Computed values

- CaCu5-type YCu5 (P6/mmm): r2SCAN meta-GGA frequency of the highest optical mode at q = 0 neglecting LO–TO splitting 269 cm⁻¹, minimum optical vibrational frequency 50 cm⁻¹, Y vibrational wavenumber (in phase with its own images) 117 cm⁻¹
- Ruddlesden-Popper barium orthostannate, at a pressure of 1.5 GPa: PBE0@PBE calculated minimum direct energy gap 5.612 eV